Calculated properties

Q: What does r2SCAN+rVV10 give for La4GeSbSe2 [P2/m]?
A: The g(E_F) is 0.29 per eV per atom.

Q: What does r2SCAN+rVV10 give for cubic AgTe2 [Pa-3]?
A: The g(E_F) is 0.59 per eV per atom.

Q: What does r2SCAN give for tetragonal HfRhIrSn [I-4m2]?
A: The g(E_F) is 0.16 per eV per atom.

Q: What does r2SCAN give for rhombohedral BaNiSn2 [R-3m]?
A: The g(E_F) is 0.41 per eV per atom.

Task: estimate the r2SCAN result for tetragonal La5CS4 [I4/m].
Answer: g(E_F) 0.42 per eV per atom

Task: estimate the r2SCAN result for cubic ScPdAgIn [F-43m].
Answer: g(E_F) 0.52 per eV per atom

Q: What does r2SCAN give for hexagonal Ta6NiSn2 [P-62m]?
A: The g(E_F) is 0.51 per eV per atom.

Q: What does r2SCAN give for hexagonal TbPt2In [P63/mmc]?
A: The g(E_F) is 0.50 per eV per atom.

Q: What does r2SCAN give for orthorhombic TiRu3P2 [Pmc21]?
A: The g(E_F) is 0.27 per eV per atom.

Task: estimate the r2SCAN result for tetragonal HfTi2AuC [P4/mmm].
Answer: g(E_F) 0.37 per eV per atom

Q: What does r2SCAN give for orthorhombic CaZnGe [Pnma]?
A: The g(E_F) is 0.11 per eV per atom.

Task: estimate the r2SCAN result for tetragonal Y3Cu2B2N3 [I4/mmm].
Answer: g(E_F) 0.25 per eV per atom

Task: estimate the r2SCAN+rVV10 result for monoclinic CoPtTe4 [P2/m].
Answer: g(E_F) 0.27 per eV per atom

Task: estimate the r2SCAN result for orthorhombic Ca2Au4Al3 [Cmce].
Answer: g(E_F) 0.36 per eV per atom

Task: estimate the r2SCAN result for ScNiAl [Pnma].
Answer: g(E_F) 0.45 per eV per atom

Q: What does r2SCAN give for monoclinic Ni3Pd2Cu [C2/m]?
A: The g(E_F) is 0.88 per eV per atom.